formula; space group; method; unit cell volume (10 atoms) [Å³]; volume per atom [Å³]
La2Ru4GeSb3; P-4m2; mBEEF; 204.6; 20.46